According to HSE06 + spin-orbit coupling, holes in Sr3Be2O5 in P21/c has a Seebeck coefficient at 900 K (doping 1e+18 per cm³) of 818 μV/K, a Seebeck coefficient at 900 K (doping 1e+19 per cm³) of 620 μV/K, a Seebeck coefficient at 900 K (doping 1e+20 per cm³) of 422 μV/K and a Seebeck coefficient at 900 K (doping 1e+21 per cm³) of 229 μV/K.
According to r2SCAN meta-GGA, LaMgAsO in P4/nmm, no. 129 has a volume of 20.4 Å³/atom.
According to RPA+ on r2SCAN's orbitals, Ru migration by the interstitial mechanism in InGaAs2 (ordered zinc-blende, charge +2) (remark: At the highest saddle the closed shell isn't the lowest electronic state; If the spin changes on the way, to 2 unpaired electrons, the barrier in r2SCAN could be as low as 0.74 eV; If the spin changes on the way, to 2 unpaired electrons, the barrier in HSE06 could be as low as 0.81 eV; r2SCAN's gap at that k-point is only 0.41 eV in one structure, and the RPA is unsure at small gaps) has a migration barrier (within the (0 0 1) plane) of 0.96 eV.
At the r2SCAN meta-GGA level, GaSiF$_{5}$ in Immm, no. 71 shows an electrons per atom (filled shells, F 2p) of 5.6 and a band centre from the valence band top (filled shells, F 2p) of -4.22 eV.
At the r2SCAN meta-GGA level, OsSbTe in P21/c shows a rms displacement along one axis at 0 K (Os) of 0.026 Å, a rms displacement along one axis at 0 K (Sb) of 0.032 Å and a rms displacement along one axis at 0 K (Te) of 0.030 Å.
At the r2SCAN meta-GGA level, ScMgHfFe in P4mm, no. 99 shows a mean interband ε2 from 800 to 2500 nm of 35.
At the r2SCAN+rVV10 level, Ba$_{6}$Pd$_{2}$Au in C2/m, no. 12 shows a plasma frequency of 2.36 eV, a rms Fermi velocity of 3.65 ×10⁵ m/s, a resistivity times mean free path of 33.9 ×10⁻¹⁶ Ω m², a lowest plasma frequency of 2.30 eV, a highest plasma frequency of 2.41 eV and a resistivity times mean free path along best axis of 33.2 ×10⁻¹⁶ Ω m².
At the r2SCAN+rVV10 with HSE06 band edges level, a tetragonal ZnGeAs$_{2}$(100)/tetragonal AlInP$_{2}$(001) [zincblende (100)] heterostructure, lattice match 3 (remark: not checked against measurements) shows a valence offset (film less substrate) of 0.81 eV and a conduction offset (film less substrate) of -0.35 eV.
At the DFT (PBEsol) level, RuMo$_{2}$Si$_{2}$ in C2/m, no. 12 shows a formation energy of -0.31 eV/atom.
According to r2SCAN meta-GGA, K$_{2}$Zn$_{2}$Mo$_{3}$O$_{12}$ in P2$_{1}$/c, no. 14 has an electron effective mass of 8.10 m_e.
According to r2SCAN with HSE06 band edges, the CdZnTe$_{2}$(001)–YCu$_{5}$ interface (remark: this method failed its lab check) has an electron barrier of 0.28 eV and a hole barrier of 1.20 eV.
According to r2SCAN meta-GGA, Sc$_{7}$S$_{8}$ in Fm$\bar{3}$m, no. 225 has a volume of 18.7 Å³/atom.
At the r2SCAN+rVV10 level, Y$_{3}$Bi$_{2}$Te in Immm, no. 71 shows a formation energy of -1.30 eV/atom.
At the MS-PBEl level, CuAl2-type iron digermanide shows a magnetic moment of 0.42 μB/atom.
At the r2SCAN meta-GGA level, Mg$_{8}$Ir$_{2}$Ag in C2/m, no. 12 shows a states at Fermi level with spin-orbit coupling of 0.34 per eV per atom.
According to r2SCAN meta-GGA, BaMg2Si2 in P4/nmm has an interband ε2 (0.5 eV) of 22, an interband ε2 (0.75 eV) of 5.9, an interband ε2 (1 eV) of 5.9, an interband ε2 (1.25 eV) of 7.7, an interband ε2 (1.5 eV) of 11 and an interband ε2 (2 eV) of 15.
According to r2SCAN meta-GGA, In2CS in P-4m2 has a density of 5.474 g/cm³, a mean distance to the nearest neighbour of 2.300 Å, a lattice constant a of 3.827 Å, a lattice constant c of 5.668 Å and a mean distance from the In site to its 2 nearest neighbours of 2.204 Å.
According to DD-RSH-CAM, a native O interstitial in stillwellite-type barium borophosphate has a transition level above valence band (+1/0) of 2.07 eV, a transition level below conduction band (+1/0) of 7.91 eV, a transition level above valence band (0/-2) of 4.91 eV and a transition level below conduction band (0/-2) of 5.07 eV.
At the r2SCAN meta-GGA level, CrGe$_{3}$ in Cmmm, no. 65 shows an energy above competing phases of 47 meV/atom and a states at Fermi level of 0.10 per eV per atom.
According to r2SCAN meta-GGA, Sr$_{2}$Au$_{6}$Sn$_{3}$ in P$\bar{6}$2m, no. 189 has a calculated band gap with spin-orbit coupling of 0.00 eV.
At the r2SCAN+rVV10 level, K$_{3}$NaTl$_{2}$Cl$_{6}$ in C2/m, no. 12 shows a field gradient Vzz (Na) of -0.08 ×10²¹ V/m², a field gradient's asymmetry (Na) of 0.18, a quadrupole coupling size (Na) of 0.200 MHz, a highest NQR line (Na) of 0.101 MHz, a field gradient Vzz (Tl) of 2.05 ×10²¹ V/m² and a field gradient's asymmetry (Tl) of 0.06.
According to r2SCAN meta-GGA, La$_{6}$Au$_{5}$In in Immm, no. 71 has a formation energy of -0.80 eV/atom.
At the r2SCAN+rVV10 shifted to the HSE06 gap level, BaAu2SnS4 in I222 shows a calculated onset above band gap of 1.15 eV, an onset of direct absorption at 10 per μm of 2.84 eV, a direct absorption at 589 nm of 0.15 per μm and an efficiency of an ideal solar cell 0.5 μm thick by direct absorption of 7.3 %.
According to r2SCAN meta-GGA, palladium selenite (PdSeO$_{3}$) in Pnma, no. 62 has a rms displacement along one axis at 298 K (Pd) of 0.082 Å, a rms displacement along one axis at 298 K (Se) of 0.085 Å and a rms displacement along one axis at 298 K (O) of 0.108 Å.